According to r2SCAN meta-GGA, BaNd2ZnO5 (space group I4/mcm) (at 300 K) has a 3rd-order/2nd-order force ratio in percent for thermal displacements with classical statistics of 16, a 100 × τ_4ph⁻¹/τ_total⁻¹ for heat-carrying modes of 9 and an off-diagonal contribution to lattice thermal conductivity in percent of 15. According to r²SCAN+rVV10, Ca3Te2S (space group P-3m1) (temp. 600 K) has a 3rd-order/2nd-order force ratio in percent for thermal displacements with classical statistics of 27, a 100 × τ_4ph⁻¹/τ_total⁻¹ for heat-carrying modes of 14 and an off-diagonal contribution to lattice thermal conductivity in percent of 7. According to r2SCAN meta-GGA, Sr4PtTi3O12 (space group P4/m) (temp. 300 K) has a 3rd-order/2nd-order force ratio in percent for thermal displacements with classical statistics of 14 and a 100 × τ_4ph⁻¹/τ_total⁻¹ for heat-carrying modes of 15. At the r²SCAN+U level, NiSiF6 (space group R-3) (temp. 300 K) shows a 3rd-order/2nd-order force ratio in percent for thermal displacements with classical statistics of 14, a 100 × τ_4ph⁻¹/τ_total⁻¹ for heat-carrying modes of 11 and an off-diagonal contribution to lattice thermal conductivity in percent of 2. According to r2SCAN meta-GGA, KAuO2 (space group Pmmm) (temp. 300 K) has a 3rd-order/2nd-order force ratio in percent for thermal displacements with classical statistics of 16, a 100 × τ_4ph⁻¹/τ_total⁻¹ for heat-carrying modes of 16 and an off-diagonal contribution to lattice thermal conductivity in percent of 1. According to r2SCAN meta-GGA, PbZnF6 (space group R-3) (at 300 K) has a 3rd-order/2nd-order force ratio in percent for thermal displacements with classical statistics of 21, a 100 × τ_4ph⁻¹/τ_total⁻¹ for heat-carrying modes of 12 and an off-diagonal contribution to lattice thermal conductivity in percent of 8. According to r²SCAN+rVV10, CsYbS2 (space group P63/mmc) (temp. 300 K) has a 3rd-order/2nd-order force ratio in percent for thermal displacements with classical statistics of 21, a 100 × τ_4ph⁻¹/τ_total⁻¹ for heat-carrying modes of 23 and an off-diagonal contribution to lattice thermal conductivity in percent of 1. According to r²SCAN+rVV10, K2SiAs2 (space group Ibam) (at 300 K) has a 3rd-order/2nd-order force ratio in percent for thermal displacements with classical statistics of 21, a 100 × τ_4ph⁻¹/τ_total⁻¹ for heat-carrying modes of 11 and an off-diagonal contribution to lattice thermal conductivity in percent of 6.